Simulation summary

We ran DFT-r2SCAN on NdLuSc$_2$O$_6$(410) (space group Pmn2$_1$) and found that its surface energy σ is 1.55 J/m2. We ran DFT-r2SCAN on LaPtGa$_2$Al$_4$(001) (space group P4/mmm) (top layer half a layer of La, then Ga) and found that its surface energy σ is 1.32 J/m2. We ran DFT-PBEsol on HfAu(211) (space group Pm-3m) (remark: perhaps lowered by a distortion) and found that its surface energy σ is 1.62 J/m2. When TaB(001) (space group Cmcm) is calculated with DFT-PBEsol, the surface energy σ is 3.82 J/m2.